Compound & Symmetry & Case & Functional & Remark & Result \\
\hline
YVPd6 & P4/mmm & - & r²SCAN & - & bulk modulus K 156 GPa \\
rhombohedral ordered Cs$_{0.5}$K$_{0.5}$GaCl$_4$ & R$\bar{3}$, rhombohedral & - & r2SCAN+rVV10 & - & E(VB) − E(VB−1) 0.00 eV \\
orthorhombic PdSi (011)/orthorhombic BaSiO$_3$ (001) junction & - & - & r2SCAN+rVV10 & - & shortest interfacial contact distance 1.74 Å; interface dipole barrier 3.35 eV \\
antiperovskite ZnCo$_3$C & - & (110) surface plane, a half-occupied layer of Co termination above CoZnC & r²SCAN & - & on-site magnetic moment μ of the outermost Co atoms 1.57 μ_B \\
Sr5Ge3 & I4/mcm & - & r²SCAN & - & density of states at the Fermi level 0.25 per eV per atom \\
monoclinic ScP$_2$O$_7$ & P2$_1$, monoclinic & - & r²SCAN & - & stiffness coefficient c$_{44}$ 49.2 GPa; stiffness coefficient c$_{55}$ 17.6 GPa; stiffness coefficient c$_{66}$ 47.2 GPa; stiffness coefficient c$_{15}$ -13.4 GPa; stiffness coefficient c$_{25}$ -15.5 GPa; stiffness coefficient c$_{35}$ -12.2 GPa \\
tetragonal Bi$_2$SnZn & I$\bar{4}$2d, tetragonal & (110) surface plane, 9.1 Å thick film & HSE & doubtful: it includes the strain energy of another functional's geometry & surface energy 0.38 J m⁻² \\
CuGaSeS & I212121 & interstitial H & HSE & - & ε(-/+) − E$_v$ 1.14 eV; E$_c$ − ε(-/+) 0.60 eV \\
trigonal PuCdTlBr$_6$ & P$\bar{3}$1c, trigonal & - & r2SCAN+U & - & average Tl Bader charge 0.75 e; average Cd Bader charge 1.11 e; average Pu Bader charge 1.96 e; average Br Bader charge -0.64 e \\
monoclinic SnPd$_5$ & C2, monoclinic & - & mBEEF & - & N(E) within ~0.2 eV of E$_F$ 0.601 states/eV per atom \\
rhombohedral Rh$_3$Ba & R$\bar{3}$m, rhombohedral & - & r²SCAN & - & unscreened free-carrier plasma energy ħω_p 3.00 eV; minimum unscreened ħω_p over polarizations 1.99 eV; energy of the lowest plasmon mode 10.66 eV; localised surface plasmon Q factor (−ε$_1$/ε$_2$) for 633 nm light 0.29; fraction of incident sunlight absorbed by an opaque specimen 35 %; fraction of daylight transmitted by a 10-nm-thick film 21 % \\
rhombohedral InY$_3$O$_6$ & R$\bar{3}$, rhombohedral & - & r²SCAN & - & cell volume per atom 14.5 Å^3/atom \\
Y4Si2O7S3 & I41/amd & Mg on Y's site, site 16h at 0 0.01 0.34 & r2SCAN with HSE06 band edges & further charges may be stable & no. of unpaired electrons for defect charge 0 1; no. of unpaired electrons for defect charge -1 0.00 \\
HgC4N2H4Br2 & C2/m & electrons & HSE06 + spin-orbit coupling & - & 300 K Seebeck coefficient when doped to 1e+18 carriers per cubic centimeter -558 uV/K; 300 K Seebeck coefficient when doped to 1e+19 carriers per cubic centimeter -362 uV/K; 300 K Seebeck coefficient when doped to 1e+20 carriers per cubic centimeter -176 uV/K; 300 K Seebeck coefficient when doped to 1e+21 carriers per cubic centimeter -53 uV/K \\
orthorhombic BaAs$_2$Te$_4$ & Fdd2, orthorhombic & - & r2SCAN+rVV10 & - & theoretical minimum direct band gap 0.78 eV; theoretical energy gap including spin-orbit interaction 0.50 eV \\
tetragonal BiCuPdO & P4/nmm, tetragonal & - & MS-PBEl & - & cell volume per atom 19.0 Å^3/atom \\